First-principles data

According to r2SCAN+rVV10, C4H18N2O9P2Zn (P-1, triclinic) has a 11 component of the elastic stiffness tensor in Voigt notation of 42.2 GPa, a 12 component of the elastic stiffness tensor in Voigt notation of 18.2 GPa, a 13 component of the elastic stiffness tensor in Voigt notation of 22.9 GPa, a 22 component of the elastic stiffness tensor in Voigt notation of 51.4 GPa, a 23 component of the elastic stiffness tensor in Voigt notation of 15.6 GPa and a 33 component of the elastic stiffness tensor in Voigt notation of 50.7 GPa. At the r2SCAN+rVV10 level, C16H15ClN2O6 (P-1, triclinic) shows a C–Cl nearest-neighbor distance of 1.73 Å. According to non-SCC DFTB+LJ (tight binding), C4H12Si (Pnma, orthorhombic) (under 4 GPa pressure) has a calculated energy gap of 13.3 eV. At the HSE06 level, ordered Mg0.25Cd0.5Hg0.25Te (P3m1, trigonal) (P3m1 chemical order, 40% hetero-pairs) shows a V/N of 35 Å3/atom.